Computed values

ScRu2Al (Fm-3m) / DFT (r2SCAN) / net moment 0.00 μB/formula unit
Mo2RhB2 (Pnnm) / DFT (r2SCAN) / net magnetic moment 0.00 μB/formula unit
Sc15IrW16N48 (P1) / DFT (r2SCAN) / net magnetic moment 0.00 μB/formula unit
TaW3Co8 (P-4m2) / DFT-LDA / total magnetic moment 0.01 μB per formula unit
post-perovskite calcium ruthenium trioxide / DFT (r2SCAN) / magnetic moment 0.00 μB/formula unit
Cs3RbSn4 (R3m) / DFT (r2SCAN) / magnetic moment per formula unit 0.00 μB
Cd4Ta2O9 (P-3c1) / hybrid DFT (HSE06) / total magnetic moment 0.00 μB/formula unit
La3Ga5MnO14 (P321) / PBE+U (remark: other calculations of this phase find no net moment) / magnetic moment 3.0 μB per formula unit
A15 Cr3Ir / DFT (r2SCAN) / magnetic moment 0.00 μB/formula unit
AgP2VS6 (P2/c) / HSE06+D3(BJ) (remark: other calculations of this phase find no net moment) / net magnetic moment 2.0 μB/formula unit
CsAuS2 (P4/mbm) / DFT (r2SCAN) / total spin moment per formula unit 0.00 μB
Heusler Fe2TiSn (Fm-3m) / DFT (PBE) / magnetic moment per formula unit 0.00 μB